Calculated properties

Compound  Space group  measured  Method  Result
monoclinic Mo$_2$Pd$_5$Pt$_5$  C2/m, monoclinic  -  r2SCAN meta-GGA  hull distance 26 meV atom⁻¹; cohesive energy E$_c$ 5.20 eV per atom; density of states at the Fermi level 0.80 per eV per atom; bare electronic specific heat coefficient γ 22.7 mJ/(mol K²); volumetric mass density 15.62 g/cm^3; formation enthalpy with spin-orbit coupling -0.186 eV per atom
RbTl2(CO3)2  P-1  -  r2SCAN+rVV10  hull distance 60 meV atom⁻¹; cohesive energy E$_c$ 4.84 eV per atom; density of states at the Fermi level 0.15 per eV per atom; bare electronic specific heat coefficient γ 3.8 mJ/(mol K²); volumetric mass density 5.77 g/cm^3; formation enthalpy with spin-orbit coupling -1.359 eV per atom
monoclinic Dy$_4$Ni$_2$InGe$_4$  C2/m, monoclinic  -  r2SCAN meta-GGA  hull distance 0.0 meV atom⁻¹; density of states at the Fermi level 0.29 per eV per atom; bare electronic specific heat coefficient γ 7.6 mJ/(mol K²); volumetric mass density 9.02 g/cm^3
hexagonal Ba$_4$Al$_3$Si$_5$  P$\bar{6}$m2, hexagonal  -  r2SCAN meta-GGA  hull distance 11 meV atom⁻¹; cohesive energy E$_c$ 3.98 eV per atom; density of states at the Fermi level 0.44 per eV per atom; bare electronic specific heat coefficient γ 12.5 mJ/(mol K²); volumetric mass density 3.91 g/cm^3
orthorhombic Sr$_3$Rh$_2$Au$_2$Ge$_4$  Immm, orthorhombic  -  r2SCAN meta-GGA  hull distance 5 meV atom⁻¹; cohesive energy E$_c$ 4.30 eV per atom; density of states at the Fermi level 0.36 per eV per atom; bare electronic specific heat coefficient γ 9.3 mJ/(mol K²); volumetric mass density 7.95 g/cm^3; formation enthalpy with spin-orbit coupling -0.799 eV per atom
rhombohedral Ba$_2$Pd$_2$Zn$_{15}$  R$\bar{3}$m, rhombohedral  -  r2SCAN meta-GGA  hull distance 71 meV atom⁻¹; cohesive energy E$_c$ 2.06 eV per atom; density of states at the Fermi level 0.29 per eV per atom; bare electronic specific heat coefficient γ 13.1 mJ/(mol K²); volumetric mass density 7.36 g/cm^3
Sn4SbTe5  I4/m  -  r2SCAN+rVV10  hull distance 53 meV atom⁻¹; cohesive energy E$_c$ 3.11 eV per atom; density of states at the Fermi level 0.47 per eV per atom; bare electronic specific heat coefficient γ 11.0 mJ/(mol K²); volumetric mass density 6.52 g/cm^3; formation enthalpy with spin-orbit coupling -0.187 eV per atom
Sc9In3N2  P-3m1  -  r2SCAN meta-GGA  isochoric heat capacity C$_V$ at T = 50 K 73 J/(mol K); isochoric heat capacity C$_V$ at T = 100 K 189 J/(mol K); isochoric heat capacity C$_V$ at T = 200 K 284 J/(mol K); isochoric heat capacity C$_V$ at T = 298 K 316 J/(mol K); isochoric heat capacity C$_V$ at T = 600 K 340 J/(mol K); isochoric heat capacity C$_V$ at T = 1000 K 346 J/(mol K)
orthorhombic Sr$_4$Ti$_4$O$_{11}$  Amm2, orthorhombic  -  r2SCAN+U  hull distance 44 meV atom⁻¹; density of states at the Fermi level 0.17 per eV per atom; bare electronic specific heat coefficient γ 7.8 mJ/(mol K²); volumetric mass density 4.93 g/cm^3
B2 FeCo  -  density = 8.2 g/cm³ (wairauite)  r2SCAN meta-GGA  hull distance 0.0 meV atom⁻¹; cohesive energy E$_c$ 4.91 eV per atom; density of states at the Fermi level 0.32 per eV per atom; bare electronic specific heat coefficient γ 1.50 mJ/(mol K²); volumetric mass density 8.34 g/cm^3
rhombohedral Sc$_3$Co$_8$Zn  R3m, rhombohedral  -  r2SCAN meta-GGA  hull distance 0.0 meV atom⁻¹; cohesive energy E$_c$ 4.50 eV per atom; density of states at the Fermi level 0.95 per eV per atom; bare electronic specific heat coefficient γ 26.9 mJ/(mol K²); volumetric mass density 6.97 g/cm^3
tetragonal La$_2$SnO$_2$  I4/mmm, tetragonal  -  r2SCAN meta-GGA  hull distance 0.0 meV atom⁻¹; cohesive energy E$_c$ 6.10 eV per atom; density of states at the Fermi level 0.31 per eV per atom; bare electronic specific heat coefficient γ 3.60 mJ/(mol K²); volumetric mass density 5.95 g/cm^3; formation enthalpy with spin-orbit coupling -2.749 eV per atom